Computed values

According to DFT-r2SCAN, scheelite-type NaO4I has a conventional cell volume of 334.6 Å³, a number of atoms in the cell of 24 and a volume per atom of 13.94 Å³.